compound; method; remark; result; lab value
Cmcm ZrSi(010) on F-43m ZnS(110), fit 2; r2SCAN+rVV10 with HSE06 band edges; this method failed a lab check: a barrier's change between two metals on one substrate; "ΦBn 1.75 eV; ΦBp 1.66 eV"; -
1L-h-BN contacted by Ti₃C₂Cl₂; r2SCAN+rVV10 with HSE06 band edges; -; "ΦBn 3.494 eV; ΦBp 2.126 eV"; -
film of Pm3̄m PrMg (100) on P3̄m1 Mg₃Sb₂ (0001); r2SCAN+rVV10 with HSE06 band edges; "this method failed a lab check: a barrier's change between two metals on one substrate; 4f levels left out"; "ΦBn -0.340 eV; ΦBp 0.858 eV"; -
film of P4/mbm Hf₃Ge₂ (111) on P6₃mc AlN (101̄0); r2SCAN+rVV10 with HSE06 band edges; this method failed a lab check: a barrier's change between two metals on one substrate; "ΦBn 2.06 eV; ΦBp 3.58 eV"; -
1L-PtTe₂ contacted by Sc (0001); r2SCAN+rVV10 with HSE06 band edges; "the sheet didn't stay whole; this method failed a lab check: a barrier's change between two contacts, against spectra"; "ΦBn 1.02 eV; ΦBp -0.366 eV"; -
Re/Ga₂AsSb (110) metal-semiconductor junction; r2SCAN with HSE06 band edges; "this method failed a lab check: a barrier's change between two contacts on one III–V crystal; this method failed a lab check: a barrier's change between two nitrides or other such compounds on Si or Ge"; "ΦBn 0.0210 eV; ΦBp 0.391 eV"; -
VNi₂/GaN (0001) metal-semiconductor junction; r2SCAN with HSE06 band edges; this method failed its lab check; "ΦBn 0.76 eV; ΦBp 2.39 eV"; -
film of Fd3̄m TiW (110) [bcc (110)] on F4̄3m ScAuSn (110); r2SCAN+rVV10 with HSE06 band edges; this method failed a lab check: a barrier's change between two metals on one substrate; "ΦBn 0.23 eV; ΦBp -0.08 eV"; -
Ga/diamond (001) metal-semiconductor junction; r2SCAN with HSE06 band edges; this method failed its lab check; "ΦBn 4.78 eV; ΦBp 0.52 eV"; -
film of P3̄m1 Zr₅Te₆ (101̄0) on R3̄m NaYS₂ (0001); r2SCAN+rVV10 with HSE06 band edges; this method failed a lab check: a barrier's change between two metals on one substrate; "ΦBn 2.41 eV; ΦBp 0.773 eV"; -
film of Fm3̄m Co₂MnSi (111) on Fd3̄m C (111); r2SCAN+rVV10 with HSE06 band edges; this method failed a lab check: a barrier's change between two metals on one substrate; "ΦBn 4.01 eV; ΦBp 1.29 eV"; -
Y (0001)/SrF₂ (111) (fluorite type) interface; r2SCAN+rVV10 with HSE06 band edges; -; ΦBn 1.58 eV; -
Y₃Si₅/Si (111) metal-semiconductor junction; r2SCAN with HSE06 band edges; this method failed its lab check; "ΦBn 0.19 eV; ΦBp 0.93 eV"; -
LaB₆/c-BN (001) metal-semiconductor junction; r2SCAN with HSE06 band edges; this method failed its lab check; "ΦBn 2.24 eV; ΦBp 3.55 eV"; -
Ir(111) on LaPO4(010) (monazite structure); r2SCAN+rVV10 with HSE06 band edges; -; ΦBn 4.34 eV; -
film of Fm3̄m Ag (111) on F4̄3m GaSb (111)B, fit 2; r2SCAN+rVV10 with HSE06 band edges; this method failed a lab check: a barrier's change between two metals on one substrate; "ΦBn 0.422 eV; ΦBp 0.192 eV"; "Ag on GaSb: Schottky barrier for electrons 0.45 eV (300 K, n-type; average where reported values spread)"